First-principles data

1. RbErO2 (R-3m): r2SCAN+SOC (remark: doubtful: the cells may be in different spin or electronic states, so their differences needn't come from the stated change) largest orbital moment on one atom, in size 2.659 μB